First-principles data

Formula; Space group; System; Functional; Result
TlCl2; I41/a; -; r2SCAN+rVV10; "B/G 4.07; speed of longitudinal sound waves 2.30 km/s; S-wave velocity VS 0.99 km/s; mean sound speed 1.12 km/s; Debye temp. 106 K; κ_min 0.24 W/(m·K)"
LiInSi; F-43m; carriers: holes; a model fitted to full electron-phonon transport (PBEsol, on bands fitted to HSE06's, with spin-orbit coupling); peak p-type power factor (PF) 46 μW/(cm K²)
Ir3 Ni1; C2/m; -; r2SCAN; "Ni-projected spin moment magnitude from a calculation with spin-orbit coupling 0.65 μ_B; Ir-projected spin moment magnitude from a calculation with spin-orbit coupling 0.12 μ_B; net spin moment with SOC 0.96 μB per formula unit"
Hf(0001) on KCl(001) (rock salt structure); -; -; r2SCAN+rVV10 with HSE06 band edges; n-type Schottky barrier height 1.94 eV